Calculated properties

| crystal | symmetry | method | remark | result |
|---|---|---|---|---|
| BiCl3 | Cmc21 | r²SCAN+D4 | - | volume of the unit cell (16 atoms) 425.0 Å³; volume per atom 26.56 Å³ |
| tetragonal PdMn | P4/mmm | PBEsol | not the ground state | volume of the unit cell (2 atoms) 28.86 Å³ |
| zircon (ZrSiO4) | - | rigid-ion Morse (force field) | - | volume of the unit cell 262.0 Å³; number of formula units Z 4 |
| monoclinic TlRe2O2F6 | C2/m | r2SCAN | - | volume of the conventional unit cell (Z = 2) 319.4 Å³; volume per atom 14.52 Å³ |
| Ra2AcSbO6 | P21 | HSE06 | - | unit cell volume (Z = 2) 350.4 Å³; volume per atom 17.52 Å³ |
| Cs3MnO3 | P-1 | r2SCAN | - | unit-cell volume 343.0 Å³; number of formula units Z 2; volume per atom 24.50 Å³ |
| LaNiON | Pmmm | PET-OMat-S (machine-learned potential) | - | conventional cell volume (4 atoms) 54.14 Å³ |
| monoclinic Cu2ZnSiSSe3 | Cm | PBEsol | - | volume of the conventional unit cell 318.0 Å³; number of atoms in the cell 16 |
| monoclinic BaSc4SnSbTe4 | P2/m | r2SCAN | - | conventional cell volume 351.8 Å³; number of formula units Z 1 |
| rhombohedral Sc2(CN2)3 (scandium carbodiimide) | R-3c | r2SCAN | - | unit cell volume (hexagonal axes, 66 atoms) 890.3 Å³; volume per atom 13.49 Å³ |
| wolframite-type nickel molybdate | P2/c | PBEsol | - | unit cell volume (Z = 2) 122.9 Å³ |
| rhombohedral NaGaH | R-3m | PBEsol | - | volume of the unit cell (hexagonal axes, 18 atoms) 305.6 Å³ |